crystal & symmetry & case & functional & remark & result & observed \\
\hline
PtAg5 & Cm & - & r²SCAN & - & computed band gap 0.00 eV & - \\
W2CrSe4Te2 & P3m1 & at 6 GPa & PBEsol+DMFT & - & largest lasting moment of a d shell in the paramagnet 0.089 μB; largest instantaneous moment of a d shell 2.071 μB & - \\
La$_5$IrGa$_2$ & Pbam & (100) facet, 19.8 Å film & GGA-PBEsol & - & surface energy 0.82 J/m2 & - \\
CaIn$_2$Si$_2$O$_8$ & P2$_1$/c & - & r²SCAN & - & field gradient Vzz (Ca) 3.04 ×10²¹ V/m²; field gradient's asymmetry (Ca) 0.96; quadrupole coupling size (Ca) 3.00 MHz; highest NQR line (Ca) 0.579 MHz; field gradient Vzz (In) -5.02 ×10²¹ V/m²; field gradient's asymmetry (In) 0.64 & - \\
BaNiO3 & P63mc & - & GGA-PBEsol & - & lowest optical phonon at the zone centre (negative if imaginary) 40.64 cm⁻¹ & - \\
Y$_2$NiSe & Cmcm & - & r²SCAN & - & resistivity times mean free path along worst axis 46.0 ×10⁻¹⁶ Ω m² & - \\
Ce$_4$CmO$_9$ & Imm2 & - & r2SCAN+U & - & formation energy -3.73 eV/atom & - \\
β-ZnP2 & P21/c & O on P's site, site 4e at 0.08 0.74 0.89 & r2SCAN with HSE06 band edges & - & zero phonon line (hole capture at charge -1) 1.00 eV; relaxation energy (hole capture at charge -1) 0.33 eV; mean phonon energy (hole capture at charge -1) 23 meV; lower bound on the Huang Rhys factor (hole capture at charge -1) 14.6; classical barrier to nonradiative capture (hole capture at charge -1) 0.33 eV; emission peak if radiative (hole capture at charge -1) 0.67 eV & - \\
Zr$_3$Ti$_3$Ga$_2$Si & P$\bar{6}$2m & - & r²SCAN & - & largest spin moment within a sphere 0.43 μB & - \\
LiSnN & P63mc & - & r²SCAN & - & volume 15.1 Å³/atom & - \\
CoSbS$_3$ & Pnma & vacancy on the Co sublattice & r2SCAN with HSE06 band edges & further charges may be stable & unpaired electrons (charge +2) 1; unpaired electrons (charge 0) 1; unpaired electrons (charge -3) 0.00 & - \\
FeTh$_2$S$_5$ & C2/c & at 300 K & r²SCAN & - & frequency below which heat is carried (50%) 39 cm-1; frequency below which heat is carried (90%) 92 cm-1 & - \\
Al4SnSiSe2 & I-4 & - & HSE & - & computed smallest direct gap 1.755 eV & - \\
CoPt4 & I4/mmm & - & r²SCAN & - & sizes of spin moments (with spin-orbit coupling, Co) 2.24 μB; net spin moment (with spin-orbit coupling) 3.08 μB per formula unit & - \\
La$_2$AgIn$_3$ & Cm & - & r²SCAN & - & magnetisation 0.028 T; spin polarisation at Fermi level 56 % & - \\
TiSnS$_3$ & Pnma & p-type transport & r2SCAN + spin-orbit coupling & The undoped crystal's own electrons and holes change the coefficient by 10 μV/K or more up to 10¹⁹ per cm³ at 600 K and up to 10²⁰ at 900 K, and the second set's often at heavier doping and lower temperature too. Those values hang on the gap, and on giving electrons and holes the same relaxation time. r2SCAN usually makes a gap too narrow. HSE06 gives these bands a gap of 0.82 eV & Seebeck coefficient at 300 K (doping 1e+18 per cm³) 483 μV/K; Seebeck coefficient at 300 K (doping 1e+19 per cm³) 289 μV/K; Seebeck coefficient at 300 K (doping 1e+20 per cm³) 116 μV/K; Seebeck coefficient at 300 K (doping 1e+21 per cm³) 21 μV/K & - \\
F-43m InP(110) on F-43m CdS(110) & - & - & r2SCAN+rVV10 with dielectric-dependent hybrid r2SCAN band edges & - & valence offset (film less substrate) 1.12 eV & the interface of InP with CdS: valence band offset = 0.77 eV (InP's edge is the higher, (110) face, crystalline CdS on InP(110), photoemission) \\
CaZrN$_2$O$_8$ & P$\bar{3}$ & - & GGA-PBEsol & without LO-TO splitting & highest zone-center phonon frequency 1157 cm-1 & - \\
RaCoO$_3$ & C2/m & (100) facet & RPBE & - & adsorption energy of O by RPBE 2.37 eV & - \\
HgBeS$_2$ & Pna2$_1$ & at 300 K & r²SCAN & - & median free path (heat carriers) 32 nm; median speed (heat carriers) 1.9 km/s; median lifetime (heat carriers) 20 ps & - \\
R3c Ag3AsS3(11-20) on R-3m SrCN2(01-12) & - & - & r2SCAN+rVV10 & - & work of separation 0.59 J/m²; shortest distance across 2.29 Å; interface dipole 1.43 eV & - \\
Ca$_2$TbUO$_6$ & R3 & - & r2SCAN+U shifted to the HSE06 gap & - & refractive index at 589 nm (across c) 1.97; refractive index at 589 nm (along c) 1.95 & - \\
YZrHCl & R3m & Bi atom occupying an Y lattice site, 1 in 7 & DFT-LDA & - & density of states within about 0.4 eV of the Fermi level 0.669 states/eV per atom & - \\
Fm-3m PaN(100) on Fm-3m HfC(100) & - & - & r2SCAN+rVV10 & - & work of separation 2.42 J/m²; shortest distance across 2.44 Å; contact potential -1.27 eV & - \\
La$_3$NiIn$_5$ & P$\bar{6}$2m & - & r²SCAN & - & quadrupole coupling size (Ni) 11.6 MHz; highest NQR line (Ni) 5.80 MHz & - \\
Ti$_4$Ni$_2$N & Fd$\bar{3}$m & - & r²SCAN & - & plasma frequency 1.74 eV; rms Fermi velocity 1.42 ×10⁵ m/s; resistivity times mean free path 25.3 ×10⁻¹⁶ Ω m² & - \\
PdTeSe$_3$ & P$\bar{1}$ & - & HSE & - & computed band gap 0.57 eV & - \\
In2Ga2AlAs5 & I-4m2 & - & HSE & - & computed smallest direct gap 1.050 eV & - \\
Co$_3$Ni$_2$Rh$_2$ & C2/m & - & r²SCAN & - & formation energy 0.03 eV/atom & - \\
K$_3$LuTa$_2$O$_8$ & P$\bar{3}$m1 & - & r²SCAN & - & lowest optical phonon at the zone centre (negative if imaginary) -27.55 cm⁻¹; mean electronic relative permittivity 3.015; long-wavelength refractive index (mean over directions) 1.736; birefringence (extraordinary less ordinary index) 0.034 & - \\
bonaccordite (Ni$_2$FeO$_2$(BO$_3$)) & - & - & r2SCAN+U & - & bulk modulus 191 GPa & - \\
Zr$_2$NbB$_6$ & P6/mmm & - & r²SCAN & - & mean Bader charge (Zr) 1.62 e; mean Bader charge (Nb) 1.45 e; mean Bader charge (B) -0.78 e & - \\